First-principles data

Formula  Space group  Case  Theory  Remark  Result
2H-MoS2  P63/mmc  interstitial S, in the growth that favours it most  r2SCAN+rVV10 with HSE06 band edges  further charges may be stable  formation energy with Fermi level at valence band top (charge 0) 3.03 eV; formation energy with Fermi level at valence band top (charge -1) 5.09 eV; formation energy with Fermi level at valence band top (charge -2) 6.33 eV
WCoLa3O6S3  #176  point defect V_{S}, under the most favorable growth conditions for the defect  r2SCAN with HSE06 band edges  further charges may be stable  formation energy with Fermi level at valence band top (charge +2) -0.86 eV; formation energy with Fermi level at valence band top (charge +1) -0.52 eV; formation energy with Fermi level at valence band top (charge 0) 0.56 eV
UO2Cl2 (uranyl chloride)  #62  point defect F_{O}, 4c site at fractional coordinates (0.3, 0.25, 0.94), chemical potentials from the compound's predicted decomposition products  r2SCAN with HSE06 band edges  further charges may be stable  formation energy with Fermi level at valence band top (charge +1) -1.21 eV; formation energy with Fermi level at valence band top (charge 0) 0.12 eV
CaAl2Te4 (calcium aluminum telluride)  #125  point defect Al_{i}, under the most favorable growth conditions for the defect  r2SCAN+rVV10 with HSE06 band edges  further charges may be stable  formation energy with Fermi level at valence band top (charge +3) 0.30 eV; formation energy with Fermi level at valence band top (charge +2) 0.15 eV; formation energy with Fermi level at valence band top (charge +1) 0.43 eV; formation energy with Fermi level at valence band top (charge 0) 2.39 eV